DFT results

[hybrid DFT (HSE06)] orthorhombic Th2NiMgN4 (Pmm2): volume of the unit cell = 119.2 Å³, number of atoms in the cell = 8
[DFT (r2SCAN)] cubic V2SiO4 (Fd-3m): unit cell volume = 552.7 Å³, number of atoms in the cell = 56
[mBEEF] tetragonal AgTaHf (P4/nmm): volume of the unit cell (6 atoms) = 109.8 Å³, volume per atom = 18.31 Å³
[MACE-MPA-0 (machine-learned potential)] monoclinic Bi4As2TeSe3 (Cm): unit cell volume = 603.2 Å³, number of formula units Z = 2
[DFT (r2SCAN)] Na4CaUO6 (Fdd2): unit cell volume = 1286 Å³, number of atoms in the cell = 96
[MS-PBEl] monoclinic Cd2Pb4TeSSe4 (C2): unit cell volume = 673.1 Å³, number of formula units Z = 2
[DFT (r2SCAN)] monoclinic ordered Mg0.25Zn0.75Se (Pm): unit cell volume = 189.0 Å³, number of atoms in the cell = 8
[DFT-PBEsol] monoclinic Ag3ZnYBa (Cc): unit-cell volume = 575.5 Å³, number of formula units Z = 4, volume per atom = 23.98 Å³
[DFT (r2SCAN)] ScAlO3 perovskite (Pnma): unit cell volume (Z = 4) = 185.4 Å³, volume per atom = 9.270 Å³
[DFT (r2SCAN)] tetragonal WVSi2 (P4/nmm): unit cell volume (Z = 20) = 1077 Å³
[DFT-PBEsol] rhombohedral Ta2VN3 (R32): volume of the conventional unit cell (hexagonal axes, 18 atoms) = 179.1 Å³
[DFT (r2SCAN)] trigonal ZnLiNaO2 (P3m1): unit cell volume = 53.50 Å³, number of atoms in the cell = 5
[DFT (r2SCAN)] Tm3Pt3Ga8 (Immm): unit cell volume (28 atoms) = 493.9 Å³, volume per atom = 17.64 Å³
[DFT-PBEsol] tetragonal Mg2Ba2As2O (I4/mmm): unit cell volume = 323.1 Å³, number of atoms in the cell = 14, volume per atom = 23.08 Å³
[PET-OMat-S (machine-learned potential)] rhombohedral Zn3MgS2Te2 (R3m): unit cell volume (hexagonal axes) = 617.3 Å³, number of atoms in the cell = 24, volume per atom = 25.72 Å³
[DFT-PBEsol] orthorhombic Co6Ti2ZrP6 (Fmmm) (remark: doubtful: it relaxed to a cell whose proportions differ from the given one's by over 8%): unit-cell volume = 719.1 Å³, number of formula units Z = 4
[DFT-PBEsol] AgGaSeTe (Cc): volume of the conventional unit cell = 431.5 Å³, number of atoms in the cell = 16
[HSEsol] tetragonal AlGaCdS4 (I-4): cell volume (Z = 2) = 306.7 Å³, volume per atom = 21.91 Å³
[DFT-PBEsol] rhombohedral GaRhCaSr (R3m): unit-cell volume (hexagonal axes, 12 atoms) = 355.0 Å³
[DFT-PBEsol] monoclinic BiYSr2O2Te3 (Cm): conventional cell volume (Z = 2) = 485.2 Å³
[DFT-PBEsol] tetragonal HgAg2SiSe4 (I-42m): volume of the unit cell = 401.8 Å³, number of atoms in the cell = 16, volume per atom = 25.11 Å³
[WC] rhombohedral InGaO3 (R3c): unit cell volume (hexagonal axes, Z = 6) = 337.0 Å³, volume per atom = 11.23 Å³
[HSEsol] beta-triniobium octabromide: volume of the unit cell (hexagonal axes) = 1731 Å³, number of atoms in the cell = 66
[DFT (LDA)] α-lithium magnesium nitride (F-43m): conventional cell volume = 117.7 Å³, number of atoms in the cell = 12, volume per atom = 9.806 Å³
[rev-vdW-DF2] YInCl6 (C2/m): cell volume (Z = 4) = 898.7 Å³, volume per atom = 28.08 Å³
[DFT (r2SCAN)] monoclinic Ir2Ba5 (C2/c): unit cell volume = 1067 Å³, number of atoms in the cell = 28, volume per atom = 38.12 Å³
[r2SCANh] rhombohedral MoTe15O48 (R-3): cell volume (hexagonal axes, 192 atoms) = 2198 Å³, volume per atom = 11.45 Å³
[MACE-MPA-0 (machine-learned potential)] rhombohedral GaInSc2O6 (R3): unit cell volume (hexagonal axes, 30 atoms) = 354.3 Å³
[DFT (r2SCAN)] tetragonal Ir4Ni (I4/m): unit cell volume (Z = 2) = 135.8 Å³
[rev-vdW-DF2] rhombohedral ZnSnO2 (R-3m): unit cell volume (hexagonal axes, 24 atoms) = 370.6 Å³, volume per atom = 15.44 Å³
[DFT (r2SCAN)] orthorhombic BiPt6Pd5 (Immm): cell volume = 379.7 Å³, number of atoms in the cell = 24
[r2SCAN-L] cubic MoTa (Fd-3m): unit cell volume (Z = 8) = 269.6 Å³, volume per atom = 16.85 Å³